non-crystalline Co80B20
functional: r2SCAN
remark: a learned potential made the glass
harmonic heat capacity (500 K): 0.477 J/(g K)
harmonic heat capacity (600 K): 0.485 J/(g K)

HfO2–La2O3–BaO glass (84.6 mol% HfO2, 9.9 mol% La2O3, 5.5 mol% BaO)
functional: r²SCAN+rVV10
remark: a learned potential made the glass
harmonic heat capacity (100 K): 0.126 J/(g K)
harmonic heat capacity (150 K): 0.182 J/(g K)
harmonic heat capacity (200 K): 0.225 J/(g K)
harmonic heat capacity (250 K): 0.257 J/(g K)
harmonic heat capacity (300 K): 0.279 J/(g K)
harmonic heat capacity (400 K): 0.308 J/(g K)